K2MnO2 (No. 72) by PBE+U → unit-cell volume (20 atoms) 367.6 Å³
InGa4Sb5 (Imm2) by r2SCAN meta-GGA → unit cell volume (20 atoms) 600.6 Å³
SrSn2O3 (No. 54) by r2SCAN+rVV10 → conventional cell volume (24 atoms) 538.8 Å³, volume per atom 22.45 Å³
HfHgO3 (No. 155) by DFT (PBEsol) → cell volume (hexagonal axes, Z = 6) 444.3 Å³
BeMgZn2S4 (P-42m) by r2SCAN meta-GGA → unit-cell volume (Z = 1) 151.2 Å³
Ag2InGaO4 (P-6m2) by DFT (PBEsol) → unit-cell volume 211.8 Å³, number of formula units Z 2, volume per atom 13.24 Å³
Sb4AlP5 (I-4m2) by PET-OMat-S (machine-learned potential) → unit-cell volume 537.1 Å³, number of atoms in the cell 20, volume per atom 26.85 Å³
Y2Sc3Ni3 (No. 160) by r2SCAN meta-GGA → unit cell volume (hexagonal axes, Z = 9) 1400 Å³, volume per atom 19.45 Å³